Calculated properties

crystal; space group; system; functional; remark; result; expt.
trinickel boride (Ni3B); Pnma; -; DFT-r2SCAN; -; "modulus of rigidity (G) 90 GPa; tensile modulus 240 GPa"; -
Mg3Rh4Ga; R-3m; -; DFT-r2SCAN; -; "d_NN(Rh–Ga) 2.58 Å; d_NN(Mg–Rh) 2.61 Å"; -
FePt2Ni(100); I-4m2; thickness t = 3.7 Å; DFT (LDA); -; magnetization M 1.15 Bohr magnetons per atom; -
Be2PN3; Cmc21; -; DFT-HSE06; -; magnetization M 0.00 Bohr magnetons per atom; -
silicon dicarbodiimide (Si(CN2)2); Pn-3m; V_Si^0, in the silicon-rich limit; DFT-r2SCAN; -; total magnetic moment change ΔM 0.0 μ_B; -
TaSiN3; P21/c; -; DFT-r2SCAN; -; V/N 11.8 Å³ per atom; -
cubic perovskite strontium ferrate(IV); Pm-3m; -; DFT-HSE06; -; "density of states within about 0.2 eV of the Fermi energy 0.077 states/eV per atom; spin polarisation in the vicinity of the Fermi level 100 %; maximum local spin moment 3.637 μ_B"; ordered moment = 2.7 μB (cubic perovskite, for Fe, 77 K, stoichiometric, helical order)
RbBi3O4Br2; Amm2; -; r2SCAN shifted to the HSE06 gap + spin-orbit coupling; -; "refractive index along the a axis at 589 nm 2.39; refractive index for 589 nm light polarised parallel to the b-axis 2.40; c-axis refractive index at 589 nm 2.18"; -
MnRhP; P-62m; -; DFT-HSE06; -; "density of states within about 0.2 eV of the Fermi energy 0.357 states/eV per atom; spin polarisation in the vicinity of the Fermi level -33.38 %; maximum local spin moment 4.204 μ_B"; -
Sc4Ir2Ga; R-3m; -; DFT-r2SCAN; -; density of electronic states at ε_F 0.50 per eV per atom; -
La2MgPd4P3; P-4m2; -; DFT-r2SCAN; -; "spectral reflectance R(λ) at 450 nm 44 %; spectral reflectance R(λ) at 550 nm 41 %; spectral reflectance R(λ) at 633 nm 46 %; spectral reflectance R(λ) at 650 nm 47 %"; -
Cu2CdZrTe4; Aem2; -; DFT-PBEsol; -; lowest zone-centre optic mode frequency (negative when imaginary) 12.83 1/cm; -
CaPtAl6(102); P4/mmm; -; DFT-r2SCAN; -; vacuum work function 4.33 eV; -
Sc4Mg3Ag2; C2/m; -; DFT-r2SCAN; -; "N_3d(E_F) of Sc in states/(eV·Sc atom) 1.09; N_4d(E_F) of Ag in states/(eV·Ag atom) 0.044"; -
ordered Mg0.25Hg0.25Cd0.5S; I-42m; holes; r2SCAN + spin-orbit coupling; -; "highest power factor normalised by the relaxation time at 300 K 18 ×10¹⁰ W/(m K² s); highest power factor normalised by the relaxation time at 600 K 48 ×10¹⁰ W/(m K² s); highest power factor normalised by the relaxation time at 900 K 74 ×10¹⁰ W/(m K² s)"; -
V12SnAs3; Fm-3; -; PBEsol+DMFT; -; "largest paramagnetic-state d-shell local moment at long times 0.191 μ_B; maximum equal-time d-shell moment 1.878 μ_B; mass enhancement factor 1.292"; -
AgB3O5; Pna21; -; DFT-r2SCAN; -; "energy above the convex hull 0.0 meV atom⁻¹; energy of cohesion 6.15 eV atom⁻¹; mass per unit volume 3.97 g/cm³"; -
RhCo2Ni3Al6; Amm2; -; r2SCAN+rVV10; -; density of states within about 0.4 eV of the Fermi energy 0.473 states/eV per atom; -
carbon (C); Fd-3m; I_C; DFT-HSE06; -; "zero-phonon transition energy for electron capture by the q = +2 defect 3.35 eV; reorganization energy for electron capture by the q = +2 defect 0.41 eV; mean phonon energy ħω for electron capture at q = +2 96 meV; lower bound on the HR factor for electron capture at charge +2 4.2; classical ΔE_b for nonradiative electron capture at charge +2 5.27 eV; emission maximum assuming radiative electron capture by a center of charge +2 2.94 eV"; -
Bi2Ge3O9; P63/m; -; r2SCAN shifted to the HSE06 gap; -; "refractive index in the long-wavelength limit 1.90; high-frequency dielectric constant 3.61; index of refraction at 589 nm 1.94; optical birefringence (λ → ∞) 0.022; birefringence Δn at 589 nm 0.026; constringence 32"; -
PbSnO3/Ba0.5Pb0.5ZrO3 heterojunction, pseudomorphic on Ba0.5Pb0.5ZrO3(001); -; -; a dielectric-dependent hybrid + spin-orbit coupling; -; "VBO (first layer − the second layer) 0.129 eV; theoretical energy gap of the first layer 2.86 eV; theoretical energy gap of the second layer 4.50 eV"; -
FeNi2Rh; I4/mmm; -; DFT-r2SCAN; -; "N_3d(E_F) of Fe in states/(eV·Fe atom) 0.16; N_3d(E_F) of Ni in states/(eV·Ni atom) 0.33; N_4d(E_F) of Rh in states/(eV·Rh atom) 0.35"; -
SrY2Sn2; P4/mbm; -; DFT-r2SCAN; -; "avg. Bader charge (Sr) 1.16 e; avg. Bader charge (Y) 1.26 e; avg. Bader charge (Sn) -1.85 e"; -
ZnBeS2; Pna21; -; DFT-r2SCAN; -; "main Raman peak position 320 1/cm; Raman peak area percent (strongest line) 33; Raman efficiency of the strongest peak 79 ×10⁻⁹ per cm per sr; summed Raman efficiency ΣS_i (all peaks) 240 ×10⁻⁹ per cm per sr; average electronic permittivity ε_el 5.22"; -
Ba3CaY3Te8; R-3m; -; r2SCAN+rVV10; -; "ħω_p (intraband, unscreened) 2.13 eV; lowest bare plasma energy over all polarisations 2.07 eV; energy of the lowest plasmon mode 0.82 eV; transparency bandwidth above the plasmon resonance 0.14 eV; α_s (opaque sample) 77 %; visible light transmittance of a 10 nm film 82 %"; -
silicon carbide (SiC); R-3m; temperature: 300, grain: 20; DFT-r2SCAN; -; "r2SCAN Boltzmann-transport lattice thermal conductivity κ_l along the best-conducting direction at 300 K 365.82 W/mK; r2SCAN-BTE orientationally averaged lattice thermal conductivity at 300 K in the isotopically pure limit 365.65 W/mK; Γ_4ph/Γ_total of heat-carrying phonons at 300 K (r2SCAN, BTE) 1.4 %; κ-weighted median phonon MFP (r2SCAN, BTE, 300 K) 423.0 nm; BTE-calculated LTC along the a axis at 300 K using r2SCAN 365.82 W/mK; b-axis lattice thermal conductivity at 300 K from the Boltzmann transport equation with r2SCAN 365.82 W/mK"; SiC (hexagonal α, P63mc): thermal conductivity = 490 W/(m K) (single crystal, in the basal plane, 298 K)
RhPO4; Imma; -; DFT-HSE06; -; theoretical band gap 3.14 eV; -
KTl2In3Cl6; C2/m; -; r2SCAN+rVV10; -; "number of electrons in occupied 3p states per K atom 6.0; potassium 3p band centre (filled states only, valence band top at zero) -12.74 eV; number of electrons in occupied 6s states per Tl atom 1.9; thallium 6s band centre (filled states only, valence band top at zero) -4.06 eV; number of electrons in occupied 6p states per Tl atom 0.8; number of electrons in occupied 5s states per In atom 1.9"; -
RbW3Te3; P63/m; -; r2SCAN+rVV10; -; magnetization M 0.00 Bohr magnetons per atom; -
TiNbMoCo; F-43m; -; r2SCAN + spin-orbit coupling; -; "orbital contribution to the Mo magnetic moment with spins oriented along the c axis -0.002 μ_B; orbital contribution to the Co magnetic moment with spins oriented along the c axis 0.050 μ_B; orbital magnetic moment of molybdenum with spins along the a axis -0.003 μ_B; orbital magnetic moment of cobalt with spins along the a axis 0.050 μ_B"; -
Ce3BeCrS7; P63; -; DFT-r2SCAN; -; "magnitude of the Cr quadrupole coupling constant 2.97 MHz; highest-frequency Cr NQR line 1.49 MHz"; -
CuIn4AlSe8; P-42m; -; PBEsol+U; doubtful; directional harmonic mean hole mass ⟨1/m_h*⟩⁻¹ 1.313 m0; -